Calculated properties

AlB2GaO6 in R-3 | DFT (r2SCAN) | high-frequency relative permittivity 3.25 | vibrational part of the static dielectric constant 5.76 | refr. index 1.80 | birefringence δ 0.084 | sub-bandgap reflectance 0.082 | electronic polarizability αe 8.42 Å³ per formula unit
magnesium vanadium nitride Mg2VN3 in C2/c | hybrid DFT (HSE06) | high-frequency relative permittivity 6.78 | refr. index 2.60 | birefringence δ 0.617 | sub-bandgap reflectance 0.198 | electronic polarizability αe 10.5 Å³ per formula unit
K2Ni(CO3)2·4H2O in P2_1/c | hybrid DFT (HSE06) | high-frequency relative permittivity 2.36 | refr. index 1.54 | birefringence δ 0.074 | sub-bandgap reflectance 0.045 | electronic polarizability αe 16.7 Å³ per formula unit
BiSSbTe2 in R3m | r²SCAN and r²SCAN+rVV10 | high-frequency relative permittivity 20.5 | vibrational part of the static dielectric constant 64.3 | refr. index 4.53 | birefringence δ 1.142 | sub-bandgap reflectance 0.407 | electronic polarizability αe 32.0 Å³ per formula unit
lithium chromium molybdenum oxide LiCrMo2O8 in P-1 | hybrid DFT (HSE06) | high-frequency relative permittivity 3.77 | refr. index 1.94 | birefringence δ 0.062 | sub-bandgap reflectance 0.102 | electronic polarizability αe 17.9 Å³ per formula unit
strontium calcium germanide SrCa3Ge2 in Pmc2_1 | DFT (r2SCAN) | high-frequency relative permittivity 12.6 | vibrational part of the static dielectric constant 12.5 | refr. index 3.55 | birefringence δ 0.114 | sub-bandgap reflectance 0.314 | electronic polarizability αe 33.2 Å³ per formula unit
MgGe2O5 in P-1 | hybrid DFT (HSE06) | high-frequency relative permittivity 3.42 | refr. index 1.85 | birefringence δ 0.059 | sub-bandgap reflectance 0.089 | electronic polarizability αe 8.64 Å³ per formula unit
Ag2S2SnTe2Zn in Fmm2 | hybrid DFT (HSE06) | high-frequency relative permittivity 8.12 | refr. index 2.85 | birefringence δ 0.135 | sub-bandgap reflectance 0.231 | electronic polarizability αe 36.0 Å³ per formula unit
rubidium cadmium chloride Rb4CdCl6 in R-3c | hybrid DFT (HSE06) | high-frequency relative permittivity 2.52 | refr. index 1.59 | birefringence δ 0.006 | sub-bandgap reflectance 0.052 | electronic polarizability αe 27.3 Å³ per formula unit; vs measured: refractive index 1.58 (at 589 nm)
CaAu2S2 in I41/amd | DFT (r2SCAN) | high-frequency relative permittivity 7.07 | vibrational part of the static dielectric constant 9.38 | refr. index 2.66 | birefringence δ 0.044 | sub-bandgap reflectance 0.206 | electronic polarizability αe 17.8 Å³ per formula unit
Ba2GaHO14P4 in P-1 | hybrid DFT (HSE06) | high-frequency relative permittivity 2.72 | refr. index 1.65 | birefringence δ 0.040 | sub-bandgap reflectance 0.060 | electronic polarizability αe 24.2 Å³ per formula unit
RbCrCl3 in P-1 | r²SCAN+U+rVV10 and HSE06 | high-frequency relative permittivity 2.87 | vibrational part of the static dielectric constant 3.93 | refr. index 1.69 | birefringence δ 0.084 | sub-bandgap reflectance 0.066 | electronic polarizability αe 11.9 Å³ per formula unit
potassium sodium indium arsenide K2NaInAs2 in Ibam | r²SCAN and r²SCAN+rVV10 | high-frequency relative permittivity 6.56 | vibrational part of the static dielectric constant 5.18 | refr. index 2.56 | birefringence δ 0.428 | sub-bandgap reflectance 0.192 | electronic polarizability αe 26.7 Å³ per formula unit
B2BaO7Sb2 in R32 | DFT (r2SCAN) | high-frequency relative permittivity 3.96 | vibrational part of the static dielectric constant 9.48 | refr. index 1.99 | birefringence δ 0.259 | sub-bandgap reflectance 0.110 | electronic polarizability αe 19.6 Å³ per formula unit
ClF3KSb in Pbca | hybrid DFT (HSE06) | high-frequency relative permittivity 2.67 | refr. index 1.63 | birefringence δ 0.093 | sub-bandgap reflectance 0.058 | electronic polarizability αe 10.1 Å³ per formula unit
neodymium oxytelluride in I4/mmm | hybrid DFT (HSE06) | high-frequency relative permittivity 6.06 | refr. index 2.46 | birefringence δ 0.252 | sub-bandgap reflectance 0.178 | electronic polarizability αe 16.0 Å³ per formula unit